{"compound": "monoclinic Tm(SeO3)F", "space_group": "P2_1/c, No. 14", "method": "r2SCAN meta-GGA", "Vzz(Se) [×10²¹ V/m²]": -36.4, "quadrupole asymmetry parameter for selenium": 0.19, "Vzz(F) [×10²¹ V/m²]": 3.70, "quadrupole asymmetry parameter for fluorine": 0.58}
{"compound": "Sr2Pt6GeAs", "space_group": "C2/m", "method": "r2SCAN meta-GGA", "Vzz(Sr) [×10²¹ V/m²]": 1.42, "quadrupole asymmetry parameter for strontium": 0.31, "Sr quadrupolar coupling magnitude [MHz]": 10.5, "highest NQR transition frequency for Sr [MHz]": 1.73, "Vzz(Ge) [×10²¹ V/m²]": -8.84, "quadrupole asymmetry parameter for germanium": 0.12}